MACE-MPA-0 (machine-learned potential) gives YSi2Ge2 (P-3m1, No. 164) a unit cell volume (5 atoms) of 101.8 Å³.
r²SCAN+rVV10 gives TiNi6Al (P4/mmm) a unit cell volume (Z = 1) of 88.37 Å³.
DFT (r2SCAN) gives corundum-type vanadium(III) oxide a unit cell volume (hexagonal axes, Z = 6) of 297.3 Å³.
DFT (r2SCAN) predicts that HfZrRu2 (Fm-3m) has a cell volume V of 273.3 Å³ and a number of formula units Z of 4.